DFT results

Formula & Space group & Method & Result \\
\hline
Rb2CeU2Se6 & C2/m & r2SCAN+rVV10 & hole mass (along b) 2.4 m_e; hole mass (along a) 7.1 m_e \\
C14H18Cl2N2 & C2 & r2SCAN+rVV10 & hole mass (along c) 1.8 m_e; hole mass (normal to the bc plane) 39 m_e; hole mass (along b) 47 m_e \\
FeTe2O5Br & P21/c & r2SCAN+U+rVV10 & hole mass (along c) 0.83 m_e \\
Fe(NH3)3F3 & P21/c & r2SCAN+U+rVV10 & hole mass (along b) 3.5 m_e; hole mass (along a) 3.6 m_e \\
Na2NiO3 & Fddd & r2SCAN+U & hole mass (along c) 10 m_e; hole mass (along b) 11 m_e; hole mass (along a) 16 m_e \\
Li5VO4 & P-1 & r2SCAN+U & hole mass (at 5° from c) 25 m_e \\
LaIO5 & C2/c & r2SCAN & hole mass (at 2° from the normal to the bc plane) 2.4 m_e; hole mass (along b) 3.2 m_e; hole mass (at 2° from c) 9.1 m_e \\
RbPuTiBr6 & Cc & r2SCAN+U+rVV10 & hole mass (along a) 12 m_e; hole mass (along b) 23 m_e \\
Sr3InAlO6 & R-3c & r2SCAN & hole mass (in the ab plane) 5.8 m_e; hole mass (along c) 4.0 m_e \\
BaCoNbO5 & C2/c & r2SCAN+U & hole mass (at 7° from the normal to the bc plane) 2.1 m_e; hole mass (at 7° from c) 12 m_e; hole mass (along b) 14 m_e \\
Cs2GeTe4 & Pnma & r2SCAN+rVV10 & hole mass (along c) 0.58 m_e; hole mass (along a) 3.4 m_e; hole mass (along b) 4.1 m_e \\
C11H14ClNOS & P21 & r2SCAN+rVV10 & hole mass (at 3° from a) 7.9 m_e; hole mass (along b) 38 m_e \\
AgBiW2O8 & I-4 & r2SCAN & hole mass (in the ab plane) 9.4 m_e; hole mass (along c) 27 m_e \\
RbPr(CO3)2 & C2/c & r2SCAN & hole mass (at 20° from the normal to the ab plane) 3.4 m_e; hole mass (along b) 7.1 m_e; hole mass (at 10° from [10−1]) 17 m_e \\
CaYAuSe3 & Cmcm & r2SCAN & hole mass (along c) 0.45 m_e; hole mass (along a) 0.93 m_e; hole mass (along b) 2.1 m_e \\
SrMnTaO5 & C2/c & r2SCAN+U & hole mass (at 16° from the normal to the ab plane) 1.9 m_e; hole mass (along b) 8.5 m_e; hole mass (at 16° from a) 12 m_e \\
ZnInAlSe4 & I-4 & r2SCAN+rVV10 & hole mass (in the ab plane) 0.70 m_e; hole mass (along c) 0.94 m_e \\
C22H28N2O6 & P-1 & r2SCAN+rVV10 & hole mass (along a) 7.6 m_e; hole mass (at 3° from the normal to the ab plane) 29 m_e \\
Ba5TiN4F2 & Amm2 & r2SCAN & hole mass (along b) 0.88 m_e; hole mass (along c) 1.1 m_e; hole mass (along a) 4.3 m_e \\
CuFe2O4 & P4122 & r2SCAN+U & hole mass (in the ab plane) 9.3 m_e; hole mass (along c) 7.5 m_e \\
LiGe2N3 & Cmc21 & r2SCAN & hole mass (along c) 1.2 m_e; hole mass (along b) 3.4 m_e; hole mass (along a) 6.0 m_e \\
MnReF6 & R-3 & r2SCAN+U & hole mass (in the ab plane) 30 m_e; hole mass (along c) 12 m_e \\
NaLiVBr6 & C2 & r2SCAN+U+rVV10 & hole mass (along c) 1.5 m_e; hole mass (along b) 1.9 m_e; hole mass (normal to the bc plane) 3.2 m_e \\
LiAm3TaO6 & R-3c & r2SCAN & hole mass (in the ab plane) 16 m_e; hole mass (along c) 16 m_e \\
Sr2HgO2I2 & C2/m & r2SCAN+rVV10 & hole mass (at 12° from [101]) 1.7 m_e; hole mass (across that direction) 0.85 m_e \\
C10H15CuN3O4 & P-1 & r2SCAN+rVV10 & hole mass (at 5° from [11−1]) 16 m_e \\
beta-LaB5O9 & - & r2SCAN & hole mass (at 5° from a) 4.7 m_e; hole mass (at 5° from the normal to the ab plane) 12 m_e; hole mass (along b) 14 m_e \\
KLiPbO2 & C2/m & r2SCAN+rVV10 & hole mass (at 19° from the normal to the ab plane) 1.3 m_e; hole mass (along b) 3.2 m_e; hole mass (at 19° from a) 9.0 m_e \\
Ba5Si2N6 & P212121 & r2SCAN & hole mass (along c) 4.9 m_e; hole mass (along b) 5.2 m_e; hole mass (along a) 7.0 m_e \\
C15H11NO & P-1 & r2SCAN+rVV10 & hole mass (at 6° from a) 2.5 m_e; hole mass (at 12° from b) 10 m_e; hole mass (at 10° from the normal to the ab plane) 27 m_e \\
C12H12Br4CuN2 & P-1 & r2SCAN+rVV10 & hole mass (at 3° from a) 17 m_e; hole mass (at 10° from c) 24 m_e \\
SrGa2S4 & Cccm & r2SCAN & hole mass (along b) 0.60 m_e; hole mass (along a) 1.3 m_e; hole mass (along c) 1.7 m_e \\